DFT results

[strained cells' stresses (r2SCAN)] ordered GaSb0.5P0.5 (I-42d), temperature: 900, bands: hse06, carriers: electrons, doping: 19: input longitudinal modulus for the AMSET calculation = 128 GPa
[strained cells' stresses (r2SCAN)] chalcopyrite CuBTe2, temperature: 900, bands: hse06, carriers: electrons, doping: 19: input longitudinal modulus for the AMSET calculation = 138 GPa
[strained cells' stresses (r2SCAN+rVV10)] ordered GaTe0.25Se0.75 (P63mc): input longitudinal modulus for the AMSET calculation = 56 GPa
[strained cells' stresses (r2SCAN)] o-Zr3N4: input longitudinal modulus for the AMSET calculation = 334 GPa
[strained cells' stresses (r2SCAN)] ordered CdSe0.5S0.5 (Pna21), temperature: 600, bands: hse06, carriers: electrons, doping: 19: input longitudinal modulus for the AMSET calculation = 77 GPa
[strained cells' stresses (r2SCAN)] N2 Sr1 Zr1 (R-3m): input longitudinal modulus for the AMSET calculation = 318 GPa